We ran r2SCAN+rVV10 with HSE06 band edges on an O substitutional on As in In3AlAs4 (P-43m) (remark: further charges may be stable) and found that its transition level above valence band (+1/-1) is 0.75 eV and its transition level below conduction band (+1/-1) is 0.28 eV. We ran r2SCANh on InGaB2As4 (Cm) (at 2.5 GPa) and found that its onset of strong absorption (10 per μm) is 2.769 eV, its reflectance at 589 nm is 31.95 %, its refractive index at 589 nm is 3.592, its extinction coefficient at 589 nm is 0.170, its refractive index at 193 nm is 2.146 and its extinction coefficient at 193 nm is 3.088. When Sr2Ca4As3F2 (I4/mmm) is calculated with r2SCAN, the quadrupole coupling size (Ca) is 1.64 MHz, the highest NQR line (Ca) is 0.351 MHz, the field gradient Vzz (F) is -2.55 ×10²¹ V/m² and the field gradient's asymmetry (F) is 0.00. We ran r2SCAN on Y2AgSi2 (P4/mbm) and found that its interband ε2 (3 eV) is 13 and its interband ε2 (5 eV) is 8.6. We ran r2SCAN on glassy SiO2-Al2O3-ZnO (molar ratio 76.7:11.1:12.2) (remark: a learned potential made the glass) and found that its static dielectric constant is 5.307. When the (1-10) surface of K4Te3S3 (P1) is calculated with r2SCAN+rVV10, the surface energy is 0.32 J/m2. We ran r2SCAN + spin-orbit coupling on electrons in IrSb3 (Im-3) (remark: The undoped crystal's own electrons and holes change the coefficient by 10 μV/K or more up to 10¹⁸ per cm³ at 600 K and up to 10¹⁹ at 900 K, and the second set's often at heavier doping and lower temperature too. Those values, of which some even have their sign reversed, hang on the gap, and on giving electrons and holes the same relaxation time. HSE06 gives these bands a gap of 0.70 eV) and found that its highest power factor over relaxation time (with a coefficient of at least 100 microvolt per K, 300 K) is 4.9 ×10¹⁰ W/(m K² s). When glassy Te38Si29Se19In14 is calculated with r2SCAN+rVV10 (remark: a learned potential made the glass), the mean Born charge (In) is 2.35 e, the mean Born charge (Se) is -1.66 e, the mean Born charge (Si) is 1.67 e and the mean Born charge (Te) is -1.30 e. We ran HSE12s on C (Fd-3m) (-1.2% uniaxial strain along [111]) and found that its theoretical smallest direct gap is 7.117 eV. Measurements on unstrained C (diamond, Fd-3m) find a smallest direct gap of 7.2 eV (298 K). We ran HSE06 on BaMn3O6 (C2/m) and found that its theoretical band gap is 0.00 eV. We ran HSE06 on Ra3Sc2UO9 (P-3m1) and found that its theoretical least direct gap is 3.47 eV, its theoretical band gap with spin-orbit coupling is 3.32 eV and its theoretical least direct gap with spin-orbit coupling is 3.32 eV. We ran r2SCAN on Mg3Au3Ga2 (C2/m) and found that its elastic constant (C46) is -12.0 GPa.